Simulation summary

Task: estimate the r²SCAN + SOC result for Ba4TeSe3 (space group Pmmm).
Answer: valence-band spin splitting 0.00 meV, valence-band linear Rashba/Dresselhaus spin-splitting coefficient 0.00 eV Å, conduction band spin-splitting energy 0.00 meV and spin-splitting coefficient α_CB 0.00 eV Å

Q: What does r²SCAN give for La₇Fe₂Zn (space group No. 127)?
A: The nearest-neighbour La–Fe distance is 2.95 angstrom and the nearest-neighbour La–Zn distance is 3.32 angstrom.